HgGaSbTe (R3m); r²SCAN; conventional cell volume (hexagonal axes) 382.9 Å³; number of atoms in the cell 12; volume per atom 31.91 Å³
HfSnGe2O8 (Cmm2); LAK; conventional cell volume (Z = 2) 263.8 Å³; volume per atom 10.99 Å³
BaLa9Al2N8 (P4mm); r²SCAN; conventional cell volume 413.8 Å³; number of atoms in the cell 20; volume per atom 20.69 Å³
CaMgCoSnS4 (Cmc21); r²SCAN; conventional cell volume 667.8 Å³; number of formula units Z 4
AuNi3In4 (P3m1); GGA-PBEsol; conventional cell volume (Z = 1) 140.5 Å³
Nb3Ru4In (R-3m); MACE-MPA-0 (machine-learned potential); conventional cell volume (hexagonal axes) 388.4 Å³; number of formula units Z 3
Ti4Ru2NiAl9 (P4mm); GGA-PBEsol; conventional cell volume 233.6 Å³; number of atoms in the cell 16
Y4FeAs4O (R-3m); r²SCAN+rVV10; conventional cell volume (hexagonal axes, Z = 3) 585.3 Å³
CuBiPCl (Pmn21); GGA-PBEsol; conventional cell volume 176.5 Å³; number of atoms in the cell 8
BaTi15C12O6 (P-31m); r²SCAN; conventional cell volume (Z = 1) 390.0 Å³
YZrCo6B4 (Pmmm); r²SCAN; conventional cell volume (Z = 1) 125.8 Å³
Ga2Ge2O7 (P21/c); GGA-PBEsol; conventional cell volume (Z = 2) 264.0 Å³; volume per atom 12.00 Å³
Na2Ca2NpO6 (C2/m); r²SCAN; conventional cell volume 328.0 Å³; number of atoms in the cell 22
MoV2 (Fd-3m); r²SCAN; conventional cell volume 339.7 Å³; number of formula units Z 8
MnFe5Ni4 (Pmmm); HSE (remark: doubtful); conventional cell volume 122.1 Å³; number of atoms in the cell 10; volume per atom 12.21 Å³
La2CeNiO6 (P4/mmm); r²SCAN+U; conventional cell volume 141.7 Å³; number of formula units Z 1; volume per atom 14.17 Å³
Ta4Rh5In (P4/mmm); GGA-PBEsol; conventional cell volume (Z = 1) 155.4 Å³
W2TaAl3 (Cmmm); PET-OMat-S (machine-learned potential); conventional cell volume 190.9 Å³; number of formula units Z 2
Y10NiZn3 (P63/mmc); r²SCAN; conventional cell volume 747.3 Å³; number of atoms in the cell 28
Fe12P5 (R32); r²SCAN; conventional cell volume (hexagonal axes, 51 atoms) 571.7 Å³; volume per atom 11.21 Å³
KLi2Sb (R3m); MS0; conventional cell volume (hexagonal axes) 363.8 Å³; number of formula units Z 3
GeSbSe3 (R-3); HSE06+D3(BJ); conventional cell volume (hexagonal axes) 754.7 Å³; number of formula units Z 6; volume per atom 25.16 Å³
TiMo3S2Se6 (P3m1); rVV10; conventional cell volume 250.9 Å³; number of atoms in the cell 12; volume per atom 20.90 Å³
AgGaSSe (C2/m); rVV10; conventional cell volume (16 atoms) 386.5 Å³
Al3Ga (Pm-3m); r²SCAN; conventional cell volume (4 atoms) 64.39 Å³
zincblende HgS; GGA-PBEsol; conventional cell volume 203.7 Å³; number of formula units Z 4
WAl2 (Cmcm); r²SCAN; conventional cell volume 180.0 Å³; number of formula units Z 4; volume per atom 15.00 Å³
WMo2 (I4/mmm); PET-OMAD-S (machine-learned potential); conventional cell volume (Z = 2) 92.72 Å³
wurtzite InAs (P63mc); r²SCAN+SOC; conventional cell volume 113.9 Å³; number of formula units Z 2
LaNb2Si2C (P4/mmm); MACE-MPA-0 (machine-learned potential); conventional cell volume 106.1 Å³; number of formula units Z 1
ScInS3 (P2/m); SevenNet-0+D3(BJ) (machine-learned potential); conventional cell volume 254.3 Å³; number of formula units Z 2; volume per atom 25.43 Å³
Tl2CdSnTe4 (I-42m); SOGGA11; conventional cell volume (Z = 2) 778.3 Å³